DFT (r2SCAN) run on hexagonal SnPtTb (P-62m) finished: volume-normalised absorption cross-section of a small spherical particle in water over 400–700 nm = 12 μm²/μm³, volume-normalised absorption cross-section of a small spherical particle in water over 700–1350 nm = 3.0 μm²/μm³
DFT-PBEsol run on rhombohedral AlCdSbSe (R3m) finished: min. optical phonon freq. at Γ (imag. as negative) = 41.31 cm⁻¹
r2SCAN with HSE06 band edges run on monoclinic PbNaB5O9 (P21/c), sodium vacancy, in the growth that favours it most (remark: further charges may be stable) finished: E_f(q = 0, EF = E_VBM) = 1.58 eV, E_f(q = -1, EF = E_VBM) = 3.20 eV
DFT (r2SCAN) run on GeO2 on top of 4H-SiC (remark: a learned potential made the glass) finished: gate insulator density ρ_ins = 3.559 g/cm^3, electronic contribution to the insulator's dielectric constant = 2.553
DFT (r2SCAN) run on Tc3Al on a ZrO2 substrate (remark: a learned potential made the glass; this method failed a lab check: effective work function on HfO₂) finished: effective work function (EWF) = 4.03 eV
DFT (r2SCAN) run on YPt2Ag (I4/mmm) finished: formation energy from the elements = -0.82 eV atom⁻¹
r2SCAN+rVV10 run on monoclinic Sr4Ba2Se3Te3 (C2/m) finished: formation energy from the elements = -2.20 eV atom⁻¹
DFT (r2SCAN) run on Hg2Sb2O7 (Fd-3m) (remark: without LO-TO splitting) finished: top zone-centre optical mode = 810 cm⁻¹